DFT results

At the r2SCAN with spin–orbit coupling level, hole carriers in rhombohedral HgIn4As4Se (R3m) (remark: The undoped crystal's own electrons and holes change the coefficient by 10 μV/K or more up to 10¹⁹ per cm³ at 300 K, up to 10¹⁹ at 600 K and up to 10²⁰ at 900 K, and the second set's often at heavier doping and lower temperature too. Those values, of which some even have their sign reversed, hang on the gap, and on giving electrons and holes the same relaxation time. r2SCAN can close a real gap) shows a (S²σ/τ)_max at T = 600 K of 20 ×10¹⁰ W/(m K² s) and a (S²σ/τ)_max at T = 900 K of 38 ×10¹⁰ W/(m K² s).